formula  space group  case  method  result
Cs4O5U  I4  -  DFT (PBEsol)  V/N 23.6 Å^3/atom
Pb4SnS5  Immm  +2.25% shear strain between [100] and [001]  r2SCAN meta-GGA  ⟨dNN⟩ 2.923 angstrom; shortest Pb–neighbor distance in the first coordination shell 2.934 angstrom; maximum first-shell Pb–neighbour separation r_max 3.041 angstrom
Ca3MgCd4Zn2  P4/mbm  wavelength: 633, thickness: 10  DFT (PBEsol)  CIELAB b* 4; metric chroma (C*) 4; solar absorptance of a flat surface 30 %; visible light transmittance of a film 10 nm thick 26 %; width of the photon-energy interval showing hyperbolic behaviour 0.00 eV; polarization contrast in reflectance at 633 nm 6 points
CoNiSi2  P4/mmm  using the RuCoSi2 cell parameters  DFT (PBEsol)  frequency of the lowest Γ-point optical mode (negative values denote imaginary frequencies) 85.07 cm^-1